{"formula": "monoclinic ScGa7N8", "sg": "Cm", "case": "germanium substitutional on gallium", "xc": "a hydrogen-like model (on r²SCAN's band mass)", "remark": "a hydrogen-like estimate", "defect's donor level by HSE06, below the conduction-band bottom [eV]": 0.03, "defect's deepest level by HSE06, from the nearer band edge [eV]": 0.03}
{"formula": "orthorhombic CsNa2AuS2", "sg": "Pnnm", "case": "samarium substitutional on sodium", "xc": "the study of a defect in HSE06 (with r²SCAN+rVV10's lattice and size correction)", "defect's donor level by HSE06, below the conduction-band bottom [eV]": 1.06, "defect's deepest level by HSE06, from the nearer band edge [eV]": 1.06}
{"formula": "cubic ZnBe3Te4", "sg": "P-43m", "case": "fluorine substitutional on tellurium", "xc": "the study of a defect in HSE06 (with r²SCAN's lattice and size correction)", "defect's donor level by HSE06, below the conduction-band bottom [eV]": 1.24, "defect's acceptor level by HSE06, above the valence-band top [eV]": 1.45, "defect's deepest level by HSE06, from the nearer band edge [eV]": 1.24}
{"formula": "tetragonal Ba3Ho2O6", "sg": "I4/mmm", "case": "thorium substitutional on holmium", "xc": "the study of a defect in HSE06 (with r²SCAN's lattice and size correction)", "remark": "4f levels left out", "defect's donor level by HSE06, below the conduction-band bottom [eV]": 0.70, "defect's acceptor level by HSE06, above the valence-band top [eV]": 3.72, "defect's deepest level by HSE06, from the nearer band edge [eV]": 0.70}
{"formula": "CdIn2GeN4", "sg": "I-42m", "case": "O on N's site", "xc": "a hydrogen-like model (on r²SCAN's band mass)", "remark": "a hydrogen-like estimate", "defect's donor level by HSE06, below the conduction-band bottom [eV]": 0.01, "defect's deepest level by HSE06, from the nearer band edge [eV]": 0.01}